Calculated properties

r2SCAN predicts that LiMnZrS4 in Imma (remark: another spin order may be lower) has a magnetic moment of 4.00 μB/formula unit.